DFT-r2SCAN predicts that Eu2ZnGa (space group Fm-3m) has a mean Bader effective charge QB of Eu of 1.13 e, a mean Bader effective charge QB of Zn of -0.92 e and a mean Bader effective charge QB of Ga of -1.34 e. DFT-r2SCAN predicts that KBiSSe (space group R3m) (remark: without LO-TO splitting) has a highest-frequency Γ mode without LO–TO splitting of 226 cm^-1. r²SCAN+rVV10 predicts that Tl₂IF (space group Pnma) has a closest Tl–F contact distance of 2.48 Å and a closest Tl–I contact distance of 3.48 Å. r²SCAN+U gives Sc₂CrVO₆ (space group R3) (T = 600 K) a force from third-order IFCs as % of that from second-order IFCs at classical thermal displacements of 21, a 100 × τ_4ph⁻¹/τ_total⁻¹ for heat-carrying modes of 6 and a coherence contribution to lattice thermal conductivity in percent of 11. r²SCAN+rVV10 predicts that cubic CdTe (110) with a γ-AgI (110) overlayer has an ideal work of adhesion of 0.55 J m-2, a smallest atom-to-atom distance between the two slabs of 2.72 Å and an interface dipole energy of 0.39 eV. DFT-r2SCAN gives Cd₃Al₂Ge₃O₁₂ (space group Ia-3d) a magnetization M of 0.0 μB/atom. DFT (LDA) predicts that ordered Ba₀.₅Sr₀.₅ZnCl₄ (space group I-4) has a CBM effective mass of 0.39 m0. DFT-r2SCAN predicts that Ag₂MgF₄ (space group Cmmm) has a closest Mg–F contact distance of 1.97 Å and a closest Ag–F contact distance of 2.47 Å. DFT-HSE06 predicts that K₃BiPu₂S₆ (space group C2/m) has a computed VBM–CBM gap of 2.9 eV. r²SCAN with HSE06's shift predicts that amorphous Ge₂₇Sb₃₄Se₃₉ (at.%) (remark: a learned potential made the glass) has an optical constant n at 1550 nm of 4.359. HSEsol predicts that InSb-I has a computed widest gap in the density of states around EF of 0.515 eV and a computed energy gap between occupied and unoccupied states of 0.515 eV. As measured, InSb (F-43m) has a band gap of 0.17 eV (sphalerite, 300 K, direct). r²SCAN+rVV10 shifted to the HSE06 gap gives Rb4La3SbS8 (space group R-3m) an energy at which direct absorption first reaches 1 per micrometre of 3.01 eV, a computed onset energy in excess of the band gap Eg of 0.17 eV, an energy at which direct absorption first reaches 10 per micrometre of 3.18 eV, a coefficient of direct absorption for 589 nm light of 0.00 per μm and a photovoltaic efficiency limit of a 0.5 μm film from direct optical transitions of 4.2 %. DFT-r2SCAN gives Sc₃Mg₃PdGe₂ (space group P-62m) a bulk elastic modulus of 83 GPa. r²SCAN+U predicts that a (010)-oriented clinopyroxene CaFeGe₂O₆ surface (outermost layer 2 O, subsurface Ca) has an isotropic surface stress f (tensile positive) of 1.3 N/m. DFT-r2SCAN predicts that NiRh6Pt (space group C2/m) has an EFG tensor eigenvalue Vzz for Ni of -0.74 ×10²¹ V/m², a nickel electric field gradient (EFG) asymmetry parameter of 0.69, a Ni NQCC (absolute value) of 2.90 MHz and a Ni NQR frequency ν_NQR (highest line) of 1.56 MHz. DFT-PBEsol gives TiFe₃Al₂ (space group P4/mmm) (-2.4% (001) biaxial strain) an E(ε) − E(0) of 14.89 meV/atom and a mean biaxial stress (tension positive) of -8.333 GPa.